optB86b-vdW predicts that PtPdZnGa (P4mm, #99) has a unit cell volume (4 atoms) of 57.90 Å³.
PET-OMat-S (machine-learned potential) gives In3Ga2P2As3 (Imm2, #44) a unit cell volume of 518.3 Å³, a number of formula units Z of 2 and a volume per atom of 25.91 Å³.
revPBE0+SOC gives Cu2Ga2SeTe3 (C2, #5) a unit cell volume of 427.5 Å³ and a number of atoms in the cell of 16.
r2SCAN gives Ti2Ir2Au (P4/mbm, #127) a unit cell volume (10 atoms) of 159.0 Å³.
r2SCAN+rVV10 predicts that Sr2TiSiO6 (Fm-3m, #225) has a unit cell volume (Z = 4) of 427.6 Å³.
PBE predicts that Sr3TeO6 (strontium orthotellurate) (R-3, #148) has a unit cell volume (hexagonal axes, 60 atoms) of 1001 Å³.
r2SCAN gives Al5N3As2 (Cm) a unit cell volume of 287.0 Å³, a number of atoms in the cell of 20 and a volume per atom of 14.35 Å³.
HSE06 predicts that ZnAt2 (I-42d) has a unit cell volume of 526.6 Å³, a number of formula units Z of 4 and a volume per atom of 43.89 Å³.